Simulation summary

Crystal	Space group	Theory	Result
Li<sub>2</sub>STe<sub>3</sub>Tl<sub>2</sub>	C2, monoclinic	HSE	volume 31.1 Å³/atom
La<sub>5</sub>S<sub>8</sub>Tl	I-4, tetragonal	r²SCAN	bulk over shear modulus 2.13; longitudinal sound speed 4.42 km/s; transverse sound speed 2.38 km/s; mean sound speed 2.65 km/s; Debye temperature 271 K; minimum lattice thermal conductivity 0.60 W/(m K)